Simulation summary

Task: estimate the PBEsol+DMFT result for divanadium phosphide (space group Pnma, #62).
Answer: largest lasting moment of a d shell in the paramagnet 0.191 μB, largest instantaneous moment of a d shell 1.865 μB and mass enhancement of the quasiparticles 1.265

Q: What does PBEsol+DMFT give for CrAu4Mg3 (space group I4/mmm, #139) (remark: not the ground state)?
A: The largest lasting moment of a d shell in the paramagnet is 4.284 μB and the largest instantaneous moment of a d shell is 4.369 μB.